Simulation summary

| compound | symmetry | theory | magnetic moment per formula unit [μB] |
|---|---|---|---|
| ScCrC2 | P63/mmc | r²SCAN | 0.00 |